Formula, Symmetry, Functional, Cell volume [Å³], Number of formula units Z
O5 S1 Se1 Sm2 Zr2, I4mm, r²SCAN, 385.7, 2